Formula & Symmetry & System & Theory & Remark & Result & observed \\
\hline
AgMnO₄ (silver permanganate) & P2₁/c & point defect C_{O}, site 4e at 0.2 0.65 0.09 & r2SCAN with HSE06 band edges & - & unpaired electrons (charge +2) 0.00; unpaired electrons (charge 0) 2 & - \\
Rh₂Zn₃Ga₂ & C2/m & - & DFT (r2SCAN) & - & field gradient Vzz (Rh) -3.31 ×10²¹ V/m²; field gradient's asymmetry (Rh) 0.82; field gradient Vzz (Ga) -3.52 ×10²¹ V/m²; field gradient's asymmetry (Ga) 0.99; quadrupole coupling size (Ga) 14.6 MHz; highest NQR line (Ga) 8.38 MHz & - \\
Y₆SbAs₂S₃ & C2/m & - & DFT (r2SCAN) & - & permittivity at 633 nm (ε1) 3.4; permittivity at 633 nm (ε2) 3.2 & - \\
Na₃OCl & Pm-3m & point defect V_{O} & r2SCAN with HSE06 band edges & further charges may be stable & zero phonon line (hole capture at charge +1) 1.84 eV; relaxation energy (hole capture at charge +1) 1.40 eV; mean phonon energy (hole capture at charge +1) 25 meV; lower bound on the Huang Rhys factor (hole capture at charge +1) 56.8; classical barrier to nonradiative capture (hole capture at charge +1) 0.03 eV & - \\
SrCu₂GeSe₄ & I-42m & - & r2SCANh & - & calculated least direct gap 1.24 eV; calculated band gap with spin-orbit coupling 1.24 eV; density 5.31 g/cm³; energy above competing phases 47 meV/atom & SrCu2GeSe4 (orthorhombic, Ama2): density = 5.279 g/cm³ (single crystal, from X-ray cell) \\
SnO (stannous oxide) & Pmn2₁ & - & hybrid DFT (HSE06) & - & calculated layer band gap 3.38 eV & - \\
InP₅ & Pmc2₁ & hole-type charge carriers & r2SCAN + SOC & The undoped crystal's own electrons and holes change the coefficient by 10 μV/K or more up to 10¹⁸ per cm³ at 600 K and up to 10¹⁹ at 900 K, and the second set's often at heavier doping and lower temperature too. Those values hang on the gap, and on giving electrons and holes the same relaxation time. r2SCAN usually makes a gap too narrow. HSE06 gives these bands a gap of 0.90 eV & highest power factor over relaxation time (300 K) 14 ×10¹⁰ W/(m K² s); highest power factor over relaxation time (600 K) 29 ×10¹⁰ W/(m K² s); highest power factor over relaxation time (900 K) 42 ×10¹⁰ W/(m K² s) & - \\
Sr₂ScAu₃Sn₄ & P-4m2 & - & DFT (r2SCAN) & - & absorption of a small sphere in water (400 to 700 nm) 18 μm²/μm³; absorption of a small sphere in water (700 to 1350 nm) 6.3 μm²/μm³ & - \\
Dy₂ZrS₅ & Pnma & (001) face, S-terminated, with 3 S beneath & DFT (r2SCAN) & - & outer atoms move out from slab middle (S) 0.05 Å & - \\
C15b CaMgNi₄ & - & (331) face & DFT (r2SCAN) & - & surface energy 1.54 J/m² & - \\
fcc Ag(111) deposited on orthorhombic Si₂CN₄(100) & - & - & r2SCAN+rVV10 with HSE06 band edges & this method failed a lab check: a barrier's change between two metals on one substrate & electron barrier 3.54 eV; hole barrier 2.23 eV & - \\
TaCoSi & Pnma & hole-type charge carriers & r2SCAN + SOC & The undoped crystal's own electrons and holes change the coefficient by 10 μV/K or more up to 10²¹ per cm³ at 300 K, up to 10²¹ at 600 K and up to 10²¹ at 900 K, and the second set's often at heavier doping and lower temperature too. Those values, of which some even have their sign reversed, hang on the overlap, and on giving electrons and holes the same relaxation time. HSE06 gives these bands no gap & highest power factor over relaxation time (300 K) 0.96 ×10¹⁰ W/(m K² s); highest power factor over relaxation time (600 K) 0.64 ×10¹⁰ W/(m K² s); highest power factor over relaxation time (900 K) 0.21 ×10¹⁰ W/(m K² s) & - \\
3R-CuRhO₂ & - & hole-type charge carriers & HSE06 + SOC & - & Seebeck coefficient at 600 K (doping 1e+18 per cm³) 810 μV/K; Seebeck coefficient at 600 K (doping 1e+19 per cm³) 612 μV/K; Seebeck coefficient at 600 K (doping 1e+20 per cm³) 414 μV/K; Seebeck coefficient at 600 K (doping 1e+21 per cm³) 217 μV/K & - \\
wurtzite mercuric selenide & - & - & hybrid DFT (HSE06) & doubtful: it includes the strain energy of another functional's geometry & energy of formation -0.31 eV per atom & HgSe (F-43m): formation enthalpy = -10.4 kcal/mol (298 K) \\
K₃PO₃S & P2₁/m & - & DFT (r2SCAN) & - & energy of formation -2.12 eV per atom & - \\
Sc₅Se₅S₃ & P2₁ & - & r2SCAN+rVV10 & - & shear modulus 26 GPa; Young's modulus 67 GPa & - \\
AgMg₂GaTe₄ & I-42m & point defect Mg_{Ga} & r2SCAN+rVV10 with HSE06 band edges & - & transition level above valence band (0/-1) 0.11 eV; transition level below conduction band (0/-1) 2.07 eV & - \\
RbTmBeS₃ & Cmcm & - & r2SCAN shifted to the HSE06 gap & - & refractive index at long wavelengths 2.09; electronic permittivity 4.38; refractive index at 589 nm 2.17; birefringence at long wavelengths 0.098; birefringence at 589 nm 0.119; Abbe number 20 & - \\
KCuP₃O₉ & P1 & - & r2SCAN shifted to the HSE06 gap & - & refractive index at long wavelengths 1.50; electronic permittivity 2.25; refractive index at 589 nm 1.51; birefringence at long wavelengths 0.041; birefringence at 589 nm 0.045; Abbe number 74 & - \\
Ba₃CaFe₂O₉ & P-3m1 & - & DFT (PBEsol) & - & lowest optical phonon at the zone centre (negative if imaginary) -188.2 cm⁻¹ & - \\
BaTa₃S₇ & P-6 & - & DFT (PBEsol) & - & energy of formation -1.25 eV per atom & - \\
Ru₃Rh₃Al₂ & Pmmm & - & MACE-MPA-0 (machine-learned potential) & - & bulk modulus 213 GPa & - \\
Cu₂GeS₃ (copper germanium sulfide) & P31m & - & DFT (r2SCAN) & - & elastic constant (C11) 98.0 GPa; elastic constant (C12) 67.8 GPa; elastic constant (C13) 46.6 GPa; elastic constant (C33) 161 GPa; elastic constant (C44) 20.0 GPa; elastic constant (C15) 8.8 GPa & - \\
MnCoGa2 & P4/mmm & - & DFT (r2SCAN) & - & mean Bader basin volume (Mn) 11.6 Å³; mean Bader basin volume (Co) 12.8 Å³; mean Bader basin volume (Ga) 13.9 Å³ & - \\